Simulation summary

## Sc<sub>4</sub>CS in Imma, No. 74
DFT (r2SCAN) results
ε<sub>2</sub>^inter(0.5 eV): 31
ε<sub>2</sub>^inter(0.75 eV): 30
ε<sub>2</sub>^inter(1 eV): 19
ε<sub>2</sub>^inter(1.25 eV): 18
ε<sub>2</sub>^inter(1.5 eV): 17
ε<sub>2</sub>^inter(2 eV): 10

## B2 LuIr
DFT (r2SCAN) results
Fermi-level DOS including spin-orbit effects: 0.28 per eV per atom
binding energy per atom relative to free atoms (SOC included): 6.29 eV per atom

## RbBe<sub>2</sub>VF<sub>8</sub> in R-3, No. 148
r2SCAN+U results
cell volume per atom: 13.6 Å3/atom

## Ti4AlN2 in Cmcm
DFT (r2SCAN) results
modulus of rigidity: 120 GPa
E: 295 GPa
Poisson's ratio ν: 0.23
density ρ: 4.67 g/cm³
incompressibility K: 185 GPa
universal elastic anisotropy (A<sub>U</sub>): 0.27

## Mg<sub>3</sub>Nb<sub>2</sub>O<sub>8</sub> in Cmce, No. 64, temp. 300 K
DFT (r2SCAN) results
median MFP of heat-carrying phonons: 55 nm
median phonon group velocity (heat-carrying modes): 3.7 km s⁻¹
median phonon lifetime (heat-carrying modes): 14 ps

## FeRu<sub>2</sub>Ir<sub>6</sub> in C2/m, No. 12
DFT (r2SCAN) results
calculated E<sub>g</sub> (with SOC): 0.00 eV

## Hf<sub>5</sub>ZrN<sub>6</sub> in C2/m, No. 12
DFT (r2SCAN) results
resistivity × MFP, worst axis: 8.81 ×10⁻¹⁶ Ω m²

## TlCoO2(OH)2 in Cm
r2SCAN+rVV10 results
magnetic moment per atom: 0.00 μB/atom

## Ta<sub>5</sub>Si<sub>3</sub>B in P6<sub>3</sub>/mcm, No. 193
DFT (r2SCAN) results
density ρ: 12.69 g/cm³
cohesive energy per atom: 7.34 eV per atom
electronic density of states at the Fermi level N(E<sub>F</sub>): 0.393 per eV per atom

## Mo2Sn3Ge in Fmm2, on the lattice of Mo2Sn3Pb
hybrid DFT (HSE06) results
min. optical phonon freq. at Γ (imag. as negative): 95.79 cm-1

## LaZn<sub>3</sub>Ga in I4mm, No. 107
DFT (r2SCAN) results
per-atom electron population of the occupied Ga(4s) states: 1.4
E<sub>F</sub>-referenced center of mass of the occupied Ga 4s partial DOS: -6.39 eV
per-atom electron population of the occupied Ga(4p) states: 3.1
E<sub>F</sub>-referenced center of mass of the occupied Ga 4p partial DOS: -2.28 eV

## AcScO2Se in P4mm
DFT (r2SCAN) results
minimum scandium–oxygen bond distance d<sub>min</sub>: 2.12 angstrom
minimum actinium–oxygen bond distance d<sub>min</sub>: 2.51 angstrom
minimum scandium–selenium bond distance d<sub>min</sub>: 2.62 angstrom

## 4H-SiC in P6<sub>3</sub>mc, No. 186, C<sub>Si</sub>-F<sub>i</sub> associate
DFT (r2SCAN) results
remark: C_Si–F_i can rearrange into a lower defect
E<sub>bind</sub> for (C<sub>Si</sub>–F<sub>i</sub>)<sup>-1</sup> formed from C<sub>Si</sub><sup>0</sup> + F<sub>i</sub><sup>-1</sup> (> 0 is attractive): -0.18 eV

## ZrGe in Fm-3m
DFT (r2SCAN) results
bulk resistivity at room temperature: 28.4 micro-ohm cm
experimental value: ZrGe (Pnma): resistivity = 61.8 μΩ cm (298 K)

## Y3IrI3 in P21/m
r2SCAN+rVV10 results
resistivity × MFP, worst axis: 624 ×10⁻¹⁶ Ω m²

## Ti<sub>2</sub>Ta<sub>6</sub>V in C2/m, No. 12
DFT (r2SCAN) results
Fermi-level DOS including spin-orbit effects: 1.35 per eV per atom
binding energy per atom relative to free atoms (SOC included): 6.51 eV per atom

## CeCoGa in C2/m, No. 12
DFT (r2SCAN) results
elastic stiffness constant C<sub>46</sub>: -2.0 GPa

## C<sub>2</sub>H<sub>8</sub>FN<sub>4</sub>O<sub>4</sub>P in Cc, No. 9
rVV10 results
remark: doubtful
electron effective mass: 3.39 m_e

## Ta<sub>8</sub>Al in I4/mmm, No. 139
DFT (r2SCAN) results
ΔH<sub>f</sub>: -0.05 eV per atom

## Y<sub>2</sub>Fe<sub>3</sub>Si<sub>4</sub> in Cmcm, No. 63, double counting: fixed, bands: pbesol, kelvin: 600
PBEsol+DMFT at 600 K with a fixed double counting results
magnetic-ion contribution to the states at the poorer edge of the DMFT gap (0 if there is no gap or a wide band sets it): 0.00 %

## rhombohedral Ni<sub>3</sub>Se<sub>2</sub>(01-12) deposited on rhombohedral LaSb<sub>5</sub>O<sub>12</sub>(10-14)
r2SCAN+rVV10 results
shortest distance across the interface: 1.79 angstrom
interface dipole Δ: 0.393 eV

## RaTe in P6<sub>3</sub>/mmc, No. 194
r2SCAN+rVV10 results
magnetic moment per atom: 0.00 μB/atom

## SrCuBi in P6<sub>3</sub>/mmc, No. 194, Cd<sub>Cu</sub> center, sublattice concentration 1/8
vdW-DF results
remark: doubtful: it includes the strain energy of another functional's geometry
ΔE<sub>sub</sub>: 0.46 eV

## CdCo2P2 in I4/mmm, -0.75% biaxial strain in the (100) plane
DFT (r2SCAN) results
DOS within ~0.2 eV of E<sub>F</sub>: 0.602 states/eV per atom
E(ε) − E(0): 1.267 meV per atom
mean in-plane stress σ<sub>∥</sub> (positive = tensile): -2.046 GPa

## ordered Cd<sub>0.6</sub>Hg<sub>0.4</sub>S in R3m, No. 160
DFT (PBEsol) results
min. optical phonon freq. at Γ (imag. as negative): 21.94 cm-1

## Rb3InOS2 in C2/m
r2SCAN+rVV10 results
EFG tensor eigenvalue V<sub>zz</sub> for In: 10.0 ×10²¹ V/m²
electric field gradient asymmetry η at the indium nucleus: 0.56
modulus of the indium nuclear quadrupole coupling e²Qq/h: 187 MHz
highest nuclear quadrupole resonance frequency of indium: 30.4 MHz
EFG tensor eigenvalue V<sub>zz</sub> for O: -5.30 ×10²¹ V/m²
electric field gradient asymmetry η at the oxygen nucleus: 1

## SrAs<sub>2</sub>O<sub>4</sub> in C2, No. 5
r2SCAN and r2SCAN+rVV10 results
high-frequency dielectric constant: 3.17
lattice contribution to the permittivity ε<sub>latt</sub>: 3.84
optical index n: 1.78
birefringence: 0.140
sub-bandgap reflectance: 0.079
electronic polarizability: 12.3 Å³ per formula unit

## SrHgSn(0001) surface in P6<sub>3</sub>mc, No. 186
r2SCAN+rVV10 results
surface formation energy: 0.84 J m⁻²

## V<sub>6</sub>AuSn in Amm2, No. 38
DFT (r2SCAN) results
Bader partial charge averaged over V sites: 0.49 e
Bader partial charge averaged over Au sites: -1.75 e
Bader partial charge averaged over Sn sites: -1.16 e

## Ta7Ir6B8 in P6/m
DFT (r2SCAN) results
calculated E<sub>gap</sub>: 0.00 eV

## Hg<sub>2</sub>SiS<sub>4</sub> in I-42m, No. 121
DFT (PBEsol) results
remark: without LO-TO splitting
highest Γ-point phonon frequency: 514 cm-1

## ThFeAsN in P4/nmm, No. 129, Ga<sub>i</sub> center
DFT (r2SCAN) results
excess volume of the cell with one added Ga atom over the pristine cell: 24.8 Å3
M<sub>tot</sub>(host cell + one Ga atom) − M<sub>tot</sub>(host cell): 1 Bohr magnetons